DFT results

| Formula | Space group | Theory | Remark | Result |
|---|---|---|---|---|
| Rh2O3(II)-type Fe2O3 | - | HSE06 | other calculations of this phase find no net moment | total spin moment 10.0 μB/formula unit |
| cubic IrPa3 | Pm-3m, #221 | PBE | - | total spin moment 0.00 μB per formula unit |
| B3ON2F | P212121 | r2SCAN+rVV10 | - | magnetic moment 0.00 μB per formula unit |
| tetragonal ZnBeSi2P4 | I-4, #82 | r²SCAN | - | net moment 0.00 μB/formula unit |
| CdP4 | P21/c | PBE | - | net moment 0.00 μB per formula unit |
| SrMgSn | Pnma | PBE | - | magnetic moment 0.00 μB per formula unit |
| TiBi2FeO6 | R-3 | LDA+U | another spin order may be lower | magnetic moment 4.0 μB per formula unit |
| tetragonal BeMn4Cs2P4 | P-4m2, #115 | r2SCAN+rVV10 | - | magnetic moment 0.00 μB per formula unit |
| orthorhombic Pd4Ca3Ge4 | Immm, #71 | PBEsol | - | magnetic moment per formula unit 0.00 μB |
| hexagonal Mn4Sr3BaO12 | P-6m2, #187 | r2SCAN+U | - | total magnetic moment per formula unit 0.00 μB |
| monoclinic FeNiSmCaO6 | Pc, #7 | r2SCAN+U | 4f moments left out | net magnetic moment 5.0 μB per formula unit |
| orthorhombic TiBaO3 | Cmc2_1, #36 | r2SCAN+U | - | net moment 0.00 μB per formula unit |